Formula, Space group, System, Theory, Median phonon mean free path for heat conduction [nm], Thermal-conductivity-weighted median phonon group velocity [km s⁻¹], Median relaxation time τ of the heat carriers [ps]
intermetallic Ba2CaBi2, Cmc2_1, calculated at 300 K, r2SCAN+rVV10, 20, 1.2, 15
praseodymium vanadium oxide (PrVO4), I4_1/amd, calculated at 300 K, r²SCAN, 46, 3.6, 12
calcium bismuth fluoride (Ca2BiF), P2_1/c, calculated at 300 K, r2SCAN+rVV10, 36, 2.0, 14
yttrium gold oxide (Y3AuO6), P-1, calculated at 600 K, r²SCAN, 37, 3.1, 10